Simulation summary

We ran DFT (PBEsol) on hexagonal Nb5TaC6 (P-6, No. 174) and found that its incompressibility is 262 GPa.
We ran r2SCAN meta-GGA on Ti2S3 (C2/m) and found that its incompressibility is 89 GPa.